Br6CrCs2Na in P-3m1, No. 164 / r2SCAN with spin–orbit coupling / Cr orbital moment for magnetization along [110]: 0.014 μB / Br orbital moment for magnetization along [110]: 0.002 μB
MgMnCr4Se8 in F-43m / r2SCAN with spin–orbit coupling / local orbital moment on Mn for spin quantisation along the a axis: 0.009 μB / local orbital moment on Cr for spin quantisation along the a axis: -0.004 μB